ScNi2Zn4 in I4/mmm by r2SCAN => unit cell volume (Z = 2) 191.0 Å³
TiNbMoRu in F-43m by PBEsol => unit cell volume (Z = 4) 243.7 Å³
Al2O2BrCl in Pmm2 by r2SCAN => unit cell volume 97.20 Å³, number of atoms in the cell 6, volume per atom 16.20 Å³
Cu2CdO4 in I41/a by r2SCAN => unit cell volume 301.0 Å³, number of atoms in the cell 28
Ti4RuAlC2 in P-6m2 by PBEsol => unit cell volume (Z = 1) 103.4 Å³, volume per atom 12.92 Å³
SiS2 in Pnnm by HSE06 => unit cell volume 101.7 Å³, number of atoms in the cell 6, volume per atom 16.95 Å³
In4GaP2Sb3 in R3m by PET-OMat-S (machine-learned potential) => unit cell volume (hexagonal axes) 932.2 Å³, number of atoms in the cell 30
TiNbSi4 in F222 by PBE => unit cell volume (Z = 4) 346.9 Å³, volume per atom 14.45 Å³
TiNi2Si in P63/mmc by r2SCAN => unit cell volume (8 atoms) 98.80 Å³
Ta3Fe in Cmcm by PBEsol => unit cell volume 250.7 Å³, number of atoms in the cell 16
SnSi3 in P-4m2 by r2SCAN => unit cell volume 93.55 Å³, number of atoms in the cell 4, volume per atom 23.39 Å³
Mg4Pt2PdZn in R-3m by SOGGA11 => unit cell volume (hexagonal axes, 24 atoms) 395.4 Å³
HgZnO2 in R-3m by HSE06 => unit cell volume (hexagonal axes) 164.0 Å³, number of atoms in the cell 12
SnSi7 in P-43m by LDA => unit cell volume (8 atoms) 169.6 Å³
C15 LaRh2 by optB86b-vdW => unit cell volume 444.7 Å³, number of atoms in the cell 24
SrSiF6 in R-3m by HSE06 => unit cell volume (hexagonal axes, Z = 3) 286.1 Å³
half-Heusler HfPtSn by SCAN => unit cell volume 249.6 Å³, number of atoms in the cell 12
LiFe2WO6 in Fdd2 by r²SCAN+U => unit cell volume 862.4 Å³, number of formula units Z 8
CoSi in P6_3/mmc by GFN1-xTB (tight binding) => unit cell volume 51.66 Å³, number of atoms in the cell 4
Ca2GaSi in Amm2 by r2SCAN => unit cell volume 199.8 Å³, number of atoms in the cell 8
Pt5Se6Te4 in P3m1 by r²SCAN+D3(BJ) => unit cell volume 330.9 Å³, number of formula units Z 1
Sr2SnSe3 in P-3m1 by r²SCAN+rVV10 => unit cell volume 177.1 Å³, number of atoms in the cell 6
Fe2SnSi in P-6m2 by PBEsol => unit cell volume 178.3 Å³, number of formula units Z 3
AlCu2InO4 in P-3m1 by MACE-MPA-0 (machine-learned potential) => unit cell volume 98.16 Å³, number of formula units Z 1, volume per atom 12.27 Å³
In8SbAs7 in F-43m by r²SCAN+rVV10 => unit cell volume (64 atoms) 1851 Å³, volume per atom 28.92 Å³
Zn2CdHgS3Se in Amm2 by PBEsol => unit cell volume 363.6 Å³, number of formula units Z 2
Cd4Se3S in Amm2 by r2SCAN => unit cell volume 470.9 Å³, number of atoms in the cell 16
Cu3Rh in P63/mmc by PET-OMAD-S (machine-learned potential) => unit cell volume (Z = 2) 95.70 Å³
Fe8S4Te3Se in I4mm by r²SCAN+D3(BJ) => unit cell volume 583.8 Å³, number of atoms in the cell 32
La4MgSi3O13 in P6_3 by r2SCAN => unit cell volume (42 atoms) 553.1 Å³, volume per atom 13.17 Å³
SrC3Br in P-3m1 by r2SCAN => unit cell volume (Z = 2) 186.5 Å³
ZrAs2Se5 in C2 by r²SCAN+rVV10 => unit cell volume (Z = 2) 414.1 Å³